DFT results

Compound & Symmetry & Theory & Site moments (Gd) [μB] \\
\hline
Na3GdI2Br4 & C2 & r2SCAN+rVV10 & 6.97 \\